La6CoIrSn2 (C2/m) by DFT-r2SCAN => D(EF) with spin-orbit interaction 0.62 per eV per atom